Simulation summary

HSE06 hybrid DFT gives Fe2HfO9Sr3 [P-3m1] a magnetic moment per formula unit of 8.00 μB.
r²SCAN+rVV10 predicts that Co2SnTeZr2 [I-42d] has a net moment per formula unit of 0.00 μB.
r²SCAN+rVV10 gives NdPrTe [I4/mmm] (remark: 4f moments left out) a net moment m per formula unit of 0.00 Bohr magnetons.
r2SCAN meta-GGA predicts that AgReO4 [P-1] has a net magnetic moment of 0.00 μB per formula unit.
DFT (PBE) gives CrFe4As2 [P42/mnm] (remark: another spin order may be lower) a total spin moment of 9.8 μB/formula unit.
r²SCAN+rVV10 predicts that CsCl-type ruthenium aluminide has a net magnetic moment of 0.00 μB per formula unit.
r2SCAN meta-GGA predicts that CsGe2Rh4Zn2 [P4/mmm] has a total magnetic moment of 0.00 μB/formula unit.
r2SCAN meta-GGA gives GaRh12Th4 [Im-3m] a magnetic moment per formula unit of 0.00 μB.
r²SCAN+rVV10 predicts that Cr2Re4O16(O2)·12H2O [P-1] has a magnetic moment per formula unit of 0.00 μB.
rVV10 gives AlB2-type CrB2 [P6/mmm] a magnetic moment of 0.00 μB per formula unit.
r²SCAN+rVV10 predicts that Ba5Nb2O11 [C2/c] has a total spin moment per formula unit of 0.00 μB.
DFT-LDA gives Cu3MnTe4 [P-43m] (remark: other calculations of this phase find no net moment) a magnetic moment per formula unit of 2.05 μB.
optB88-vdW gives BaO8V3 [C2/m] (remark: another spin order may be lower) a total magnetic moment of 0.99 μB/formula unit.
r2SCAN meta-GGA gives BrCa2NaPbSe3 [Pmmm] a magnetic moment per formula unit of 0.00 μB.
r2SCAN meta-GGA predicts that MnS6Y2Zr [R3] (remark: another spin order may be lower) has a net moment of 5.0 μB/formula unit.
rev-vdW-DF2 gives thallous hydroxide [R-3m] a magnetic moment of 0.00 μB per formula unit.
vdW-DF-cx predicts that Fe5Zn [Cmmm] has a magnetic moment of 11.08 μB per formula unit.
HSE06 hybrid DFT predicts that Al5Co2NiRu2 [Amm2] (remark: another spin order may be lower) has a net magnetic moment of 0.74 μB per formula unit.
BEEF-vdW gives GeNi12Zn3 [Im-3m] (remark: another spin order may be lower) a net moment m per formula unit of 4.17 Bohr magnetons.
HSE06 hybrid DFT predicts that B20 manganese monosilicide [P213] (remark: in its own antiferromagnetic order) has a total magnetic moment of 0.00 μB/formula unit.
r2SCAN meta-GGA gives LiMg3Mn3N14Ti7 [P1] a magnetic moment of 0.00 μB per formula unit.
HSE06 hybrid DFT gives YZnPO [P4/nmm] a net moment per formula unit of 0.00 μB.
r2SCAN meta-GGA gives F4HgMn [I41md] a total spin moment of 0.00 μB per formula unit.
BEEF-vdW predicts that CdI2-type manganese diiodide (remark: in its own antiferromagnetic order) has a total magnetic moment per formula unit of 0.00 μB.